| crystal | symmetry | method | result |
|---|---|---|---|
| Ca(O$_2$)$_2$ (calcium superoxide) | P2/m | r2SCAN+rVV10 | energy above the convex hull 87 meV atom⁻¹; atomization energy per atom 4.00 eV per atom; ρ 2.60 g cm⁻³ |
| platinum indium fluoride PtInF$_6$ | P$\bar{1}$ | r2SCAN meta-GGA | energy above the convex hull 71 meV atom⁻¹; atomization energy per atom 3.69 eV per atom; ρ 6.35 g cm⁻³; DFT+SOC formation energy -2.034 eV per atom |
| AgZnBr3 | C2/m | r2SCAN+rVV10 | energy above the convex hull 29 meV atom⁻¹; atomization energy per atom 2.61 eV per atom; ρ 4.98 g cm⁻³ |
| CsPBr$_3$ | P$\bar{1}$ | r2SCAN+rVV10 | energy above the convex hull 78 meV atom⁻¹; atomization energy per atom 2.74 eV per atom; ρ 3.84 g cm⁻³ |
| ZnCdSeS | R3m | r2SCAN meta-GGA | energy above the convex hull 86 meV atom⁻¹; atomization energy per atom 2.79 eV per atom; ρ 5.00 g cm⁻³ |
| potassium sodium rhodium hydride KNa$_2$RhH$_6$ | P$\bar{3}$m1 | r2SCAN meta-GGA | energy above the convex hull 36 meV atom⁻¹; atomization energy per atom 2.63 eV per atom; ρ 2.01 g cm⁻³ |
| Cs$_2$CuC$_2$O$_6$ | Fdd2 | r2SCAN meta-GGA | energy above the convex hull 0.0 meV atom⁻¹; atomization energy per atom 5.01 eV per atom; ρ 3.89 g cm⁻³ |
| YGeF7 | P21 | r2SCAN meta-GGA | energy above the convex hull 11 meV atom⁻¹; atomization energy per atom 5.05 eV per atom; ρ 4.08 g cm⁻³ |